{"formula": "ordered Sr0.5Ca0.5PdGa", "sg": "P-3m1", "xc": "r2SCAN", "unit cell volume (6 atoms) [Å³]": 136.7, "volume per atom [Å³]": 22.79}
{"formula": "Y6Al7", "sg": "R-3m", "xc": "r2SCAN", "unit cell volume (hexagonal axes, Z = 3) [Å³]": 877.1}
{"formula": "InGa3AsBi3", "sg": "Amm2", "xc": "HISS", "volume of the conventional unit cell [Å³]": 485.2, "number of atoms in the cell": 16}
{"formula": "Fe3PbSr4O12", "sg": "Im-3", "xc": "PBE", "unit cell volume (Z = 2) [Å³]": 508.0}